DFT results

Formula; Symmetry; Case; Functional; Remark; Formation energy with Fermi level in mid gap [eV]
tetragonal AgCd2AlO4; I-42m; Mg incorporated on the Al sublattice (Mg_Al), in equilibrium with the phases into which the crystal would decompose; r2SCAN with HSE06 band edges; further charges may be stable; 1.95
monoclinic Cs2Ba3Cu2Sb2S10; C2/m; Ba vacancy (V_Ba), site 2a at 0 0 0, in the growth that favours it most; r2SCAN+rVV10 with HSE06 band edges; further charges may be stable; 0.27
monoclinic Zr(HPO4)2·H2O; P2_1/c; H vacancy (V_H), site 4e at 0.31 0.72 0.83, in the growth that favours it most; r2SCAN+rVV10 with HSE06 band edges; "further charges may be stable; The perfect crystal gains by a distortion that a defect or a carrier set off in another calculation, so it is probably unstable at 0 K, and these numbers are for the undistorted form"; 0.26
rhombohedral K2LiAlH6; R-3m; Al-on-Li antisite (Al_Li), in equilibrium with the phases into which the crystal would decompose; r2SCAN with HSE06 band edges; further charges may be stable; 0.92
aktashite (Cu6Hg3As4S12); -; As-on-Cu antisite (As_Cu), site 9b at 0.03 0.6 0, in the growth that favours it most; r2SCAN with HSE06 band edges; further charges may be stable; 1.80
monoclinic Y4Al2O9; P2_1/c; Si incorporated on the Al sublattice (Si_Al), site 4e at 0.22 0.18 0.63, in the growth that favours it most; r2SCAN with HSE06 band edges; further charges may be stable; -1.45
tetragonal Pb2ZrTiO6; P4mm; Bi incorporated on the Pb sublattice (Bi_Pb), in the growth that favours it most; r2SCAN with HSE06 band edges; further charges may be stable; 0.00
Zn4Se3S; P-43m; Se vacancy, in the growth that favours it most; r2SCAN with HSE06 band edges; further charges may be stable; 2.03
orthorhombic Dy2ZnS4; Pnma; Ni incorporated on the Zn sublattice (Ni_Zn), in the growth that favours it most; r2SCAN with HSE06 band edges; -; 0.34
monoclinic WO(P2O7); C2/m; H interstitial (H_i), in the growth that favours it most; r2SCAN+rVV10 with HSE06 band edges; further charges may be stable; -0.34
tetragonal MgCdZn2Se4; I-42m; Cr incorporated on the Mg sublattice (Cr_Mg), in the growth that favours it most; r2SCAN+rVV10 with HSE06 band edges; -; 0.75
CaAl2Si2-type BaMg2As2; P-3m1; interstitial As, in the growth that favours it most; r2SCAN+rVV10 with HSE06 band edges; further charges may be stable; 2.37
monoclinic Mg2Sn2As3P; C2; Mg-on-Sn antisite (Mg_Sn), in the growth that favours it most; r2SCAN+rVV10 with HSE06 band edges; further charges may be stable; 1.64
Zn3Te2Se; Cc; N on Te's site, site 4a at 0.39 0.25 0.64, in the growth that favours it most; r2SCAN+rVV10 with HSE06 band edges; -; 1.60
monoclinic BaSrSn2Se4; P2/m; Se vacancy (V_Se), site 2n at 0.26 0.5 0.26, in the growth that favours it most; r2SCAN+rVV10 with HSE06 band edges; "further charges may be stable; By its imaginary polar vibration the perfect crystal would distort at 0 K, and these numbers are for the undistorted form"; 1.82
monoclinic RbBaScSi3O9; P2_1/c; Sr incorporated on the Rb sublattice (Sr_Rb), in the growth that favours it most; r2SCAN with HSE06 band edges; further charges may be stable; -0.19
Y2(CN2)3; C2/m; P on N's site, site 4i at 0.01 0 0.24, in equilibrium with the phases into which the crystal would decompose; r2SCAN with HSE06 band edges; further charges may be stable; 4.16
monoclinic SrSi7N10; Pc; P incorporated on the Si sublattice (P_Si), site 2a at 0.65 0.38 0.28, in the growth that favours it most; r2SCAN with HSE06 band edges; further charges may be stable; 0.99
SrGa2O4; P21/c; O vacancy, site 4e at 0.45 0.14 0.47, in the growth that favours it most; r2SCAN with HSE06 band edges; further charges may be stable; 0.00
tetragonal In2AsP; P-4m2; Sn incorporated on the In sublattice (Sn_In), in the growth that favours it most; r2SCAN+rVV10 with HSE06 band edges; -; -0.14
marcasite-type RuP2; Pnnm; As incorporated on the P sublattice (As_P), in the growth that favours it most; r2SCAN with HSE06 band edges; -; 0.10
monoclinic Cu2In2SeS3; C2; Se vacancy (V_Se), in the growth that favours it most; r2SCAN with HSE06 band edges; further charges may be stable; 1.06
orthorhombic Si2(CN2)N2; Aea2; P incorporated on the Si sublattice (P_Si), in equilibrium with the phases into which the crystal would decompose; r2SCAN with HSE06 band edges; -; 0.93
sinoite (Si2ON2); -; O-on-N antisite (O_N), in the growth that favours it most; r2SCAN with HSE06 band edges; further charges may be stable; 1.34
cubic HoPdBi; F-43m; Bi vacancy (V_Bi), in the growth that favours it most; r2SCAN with HSE06 band edges; -; 3.14
monoclinic BaBi2B4O10; P2_1/c; O vacancy (V_O), site 4e at 0.44 0.12 0.41, in the growth that favours it most; r2SCAN with HSE06 band edges; further charges may be stable; 1.57
triclinic Li8Ta2O9; P-1; O vacancy (V_O), site 2i at 0.42 0.36 0.06, in the growth that favours it most; r2SCAN with HSE06 band edges; -; -0.76
rhombohedral K3Ag3As2; R-3m; Ge incorporated on the As sublattice (Ge_As), in the growth that favours it most; r2SCAN+rVV10 with HSE06 band edges; -; 0.91
tetragonal Cu6NbVTe8; P-42m; Te vacancy (Vac_Te), site 4n at 0.25 0.25 0.37, in the growth that favours it most; r2SCAN+rVV10 with HSE06 band edges; further charges may be stable; 3.09
Mg4SnSe6; Cc; Se vacancy, site 4a at 0.12 0.27 0.29, in the growth that favours it most; r2SCAN+rVV10 with HSE06 band edges; further charges may be stable; 0.82
rhombohedral Tm6UO12; R-3; N incorporated on the O sublattice (N_O), site 18f at 0.03 0.2 0.89, in the growth that favours it most; r2SCAN with HSE06 band edges; further charges may be stable; 2.93
Sr2Sb2O2Se3; C2/m; F on O's site, in the growth that favours it most; r2SCAN with HSE06 band edges; By its imaginary polar vibration the perfect crystal would distort at 0 K, and these numbers are for the undistorted form; 1.05